orthorhombic perovskite BTO, under +4.5% shear between [010] and [001]
functional: r2SCAN
long-wavelength refractive index (mean over directions): 2.316
experiment: unstrained BaTiO3 (orthorhombic, Amm2): refractive index = 2.395 (at 589 nm, least principal value)